DFT results

We ran r2SCAN+U+rVV10 on CsFeH3CP2O10 (P21/c) and found that its main component V_zz of the EFG tensor at Cs is -10.2 ×10²¹ V/m², its Cs-site field-gradient asymmetry parameter is 0.46, its magnitude of the Cs quadrupole coupling constant is 0.844 MHz, its highest ν_NQR(Cs) is 0.177 MHz, its main component V_zz of the EFG tensor at Fe is -1.94 ×10²¹ V/m² and its Fe-site field-gradient asymmetry parameter is 0.66.
We ran DFT (r2SCAN) on Sr2AlNbO6 (Fm-3m) and found that its main component V_zz of the EFG tensor at Sr is 0.00 ×10²¹ V/m², its main component V_zz of the EFG tensor at Al is 0.00 ×10²¹ V/m², its main component V_zz of the EFG tensor at Nb is 0.00 ×10²¹ V/m², its main component V_zz of the EFG tensor at O is 1.79 ×10²¹ V/m², its O-site field-gradient asymmetry parameter is 0.00 and its magnitude of the O quadrupole coupling constant is 1.11 MHz.
We ran DFT (r2SCAN) on monoclinic La2Mg3Ru2 intermetallic (C2/m) and found that its main component V_zz of the EFG tensor at La is 5.50 ×10²¹ V/m², its La-site field-gradient asymmetry parameter is 0.36, its magnitude of the La quadrupole coupling constant is 27.4 MHz, its highest ν_NQR(La) is 5.79 MHz, its main component V_zz of the EFG tensor at Ru is 4.58 ×10²¹ V/m² and its Ru-site field-gradient asymmetry parameter is 0.17.
We ran DFT (r2SCAN) on tetragonal hafnium titanium nitride Hf4TiN4 (I4/m) and found that its main component V_zz of the EFG tensor at Hf is -6.15 ×10²¹ V/m², its Hf-site field-gradient asymmetry parameter is 0.64, its magnitude of the Hf quadrupole coupling constant is 501 MHz, its highest ν_NQR(Hf) is 103 MHz, its main component V_zz of the EFG tensor at Ti is 0.47 ×10²¹ V/m² and its Ti-site field-gradient asymmetry parameter is 0.00.
When orthorhombic La2Ni9Al16 intermetallic (Immm) is calculated with DFT (r2SCAN), the main component V_zz of the EFG tensor at La is -8.94 ×10²¹ V/m², the La-site field-gradient asymmetry parameter is 0.01, the magnitude of the La quadrupole coupling constant is 44.6 MHz and the highest ν_NQR(La) is 9.55 MHz.
We ran DFT (r2SCAN) on Tl2SrCaF6 (P21/c) and found that its main component V_zz of the EFG tensor at Tl is -3.83 ×10²¹ V/m², its Tl-site field-gradient asymmetry parameter is 0.78, its main component V_zz of the EFG tensor at Sr is -3.06 ×10²¹ V/m², its Sr-site field-gradient asymmetry parameter is 0.91, its magnitude of the Sr quadrupole coupling constant is 22.5 MHz and its highest ν_NQR(Sr) is 3.49 MHz.
When monoclinic strontium lutetium tantalum oxide Sr2LuTaO6 (P21/c) is calculated with DFT (r2SCAN), the main component V_zz of the EFG tensor at Sr is -4.48 ×10²¹ V/m², the Sr-site field-gradient asymmetry parameter is 0.44, the magnitude of the Sr quadrupole coupling constant is 33.0 MHz, the highest ν_NQR(Sr) is 5.42 MHz, the main component V_zz of the EFG tensor at Lu is 2.59 ×10²¹ V/m² and the Lu-site field-gradient asymmetry parameter is 0.15.
We ran r2SCAN+U+rVV10 on trigonal cesium zinc chromium chloride CsZnCrCl6 (P312) and found that its main component V_zz of the EFG tensor at Cl is -10.4 ×10²¹ V/m², its Cl-site field-gradient asymmetry parameter is 0.84, its magnitude of the Cl quadrupole coupling constant is 20.5 MHz and its highest ν_NQR(Cl) is 11.4 MHz.
We ran r2SCAN+U on triclinic lithium nickel neptunium oxide Li2NiNpO6 (P1) and found that its main component V_zz of the EFG tensor at Ni is 1.53 ×10²¹ V/m², its Ni-site field-gradient asymmetry parameter is 0.13, its magnitude of the Ni quadrupole coupling constant is 5.98 MHz and its highest ν_NQR(Ni) is 3.00 MHz.
When tetragonal GdOBr (P4/nmm) is calculated with r2SCAN+rVV10, the main component V_zz of the EFG tensor at Gd is 14.7 ×10²¹ V/m², the Gd-site field-gradient asymmetry parameter is 0.00, the magnitude of the Gd quadrupole coupling constant is 453 MHz, the highest ν_NQR(Gd) is 226 MHz, the main component V_zz of the EFG tensor at O is 0.74 ×10²¹ V/m² and the O-site field-gradient asymmetry parameter is 0.00.
We ran DFT (r2SCAN) on orthorhombic Au5Bi intermetallic (Cmmm) and found that its main component V_zz of the EFG tensor at Bi is 7.70 ×10²¹ V/m², its Bi-site field-gradient asymmetry parameter is 0.39, its magnitude of the Bi quadrupole coupling constant is 78.6 MHz and its highest ν_NQR(Bi) is 12.9 MHz.
We ran r2SCAN+rVV10 on orthorhombic zirconium tin telluride ZrSnTe3 (Pnma) and found that its main component V_zz of the EFG tensor at Zr is -3.37 ×10²¹ V/m², its Zr-site field-gradient asymmetry parameter is 0.30, its magnitude of the Zr quadrupole coupling constant is 14.3 MHz, its highest ν_NQR(Zr) is 4.22 MHz, its main component V_zz of the EFG tensor at Sn is -7.19 ×10²¹ V/m² and its Sn-site field-gradient asymmetry parameter is 0.67.